Within r2SCAN, Sc₅Ir₄Zn (space group P4/mmm, No. 123) is found to have a stiffness matrix element C11 of 254 GPa, a stiffness matrix element C12 of 104 GPa, a stiffness matrix element C13 of 102 GPa, a stiffness matrix element C33 of 216 GPa, a stiffness matrix element C44 of 87.4 GPa and a stiffness matrix element C66 of 82.6 GPa. Within r2SCAN+rVV10, Ba5OS4 (space group I4) is found to have a stiffness matrix element C16 of -9.3 GPa.